Calculated properties

| Compound | Symmetry | Theory | Remark | Result |
|---|---|---|---|---|
| Zr₅YN₄ | C2/m | r²SCANh | - | total magnetic moment per formula unit 0.00 μB |
| SrSb₂ | P2₁/m | r²SCAN+rVV10 | - | net moment per formula unit 0.00 μB |
| Rh4Co | C2/m | DFT (PBEsol) | another spin order may be lower | magnetic moment 2.01 μB/formula unit |
| D022 niobium trialuminide | I4/mmm | r2SCAN meta-GGA | - | total spin moment 0.00 μB per formula unit |
| InAg₄Gd | P6₃mc | r2SCAN meta-GGA | - | total spin moment 0.00 μB/formula unit |
| Pb₂Al₂Hf₈N₅ | P3̄m1 | r2SCAN meta-GGA | - | magnetic moment per formula unit 0.00 μB |
| Pb2CoPO6 | Fm-3m | DFT-LDA | another spin order may be lower | magnetic moment 3.98 μB per formula unit |
| BaSe2 | P63/mmc | optB86b-vdW | - | magnetic moment 0.00 μB per formula unit |
| Co6GaB2 | Immm | r2SCAN meta-GGA | - | net magnetic moment per f.u. 7.39 Bohr magnetons |
| VBBiO | P4/nmm | DFT (PBEsol) | another spin order may be lower | net magnetic moment 1.65 μB per formula unit |
| Ag3Sc(PO4)2 | C2/m | r²SCAN+rVV10 | - | net magnetic moment per f.u. 0.00 Bohr magnetons |
| B2 ScZn | Pm-3m | r2SCAN meta-GGA | - | magnetic moment per formula unit 0.00 μB |
| Zr₂ScCsN₄ | R3̄m | r2SCAN meta-GGA | - | total spin moment per formula unit 0.00 μB |
| GaFeNa₂Te₄ | I4̄2m | r²SCAN+rVV10 | - | net moment 0.00 μB/formula unit |
| gamma-germanium monotelluride | - | HSE06+D3 | - | total spin moment 0.00 μB per formula unit |
| ScCoCl | P3̄m1 | r²SCAN+rVV10 | the magnetic order is undecided | total magnetic moment 1.07 μB/formula unit |
| Al₂Co₃Ge | Cmmm | vdW-DF2 | another spin order may be lower | magnetic moment 1.46 μB per formula unit |
| Nb3NiSi3 | C2/m | r2SCAN meta-GGA | - | magnetic moment 0.00 μB/formula unit |
| Zn₅SeS₄ | I4̄m2 | HSE06 hybrid DFT | - | magnetic moment 0.00 μB/formula unit |
| CrBi₂S₄ | C2/m | r²SCAN+rVV10 | the magnetic order is undecided | total spin moment 4.00 μB/formula unit |
| Ti₂SbP | P6₃/mmc | r2SCAN meta-GGA | - | net moment per formula unit 0.00 μB |
| Ni₄Pd₃Mn | I4/mmm | DFT (PBEsol) | another spin order may be lower | total spin moment 6.81 μB per formula unit |
| GaNi₂Mg₃ | Fd3̄m | DFT (PBE) | - | net moment 0.00 μB/formula unit |
| ScPb₂F₇ | Immm | r2SCAN meta-GGA | - | net moment 0.00 μB/formula unit |